Computed values

Compound	Functional	Q_LSP (−ε′/ε″) at 633 nm	Total solar absorptance of an opaque surface [%]	Visible light transmittance of a 10 nm film [%]	Interband ε_2 averaged over 800–2500 nm
NaCl-type tin telluride	r2SCAN+rVV10	0.76	30	12	46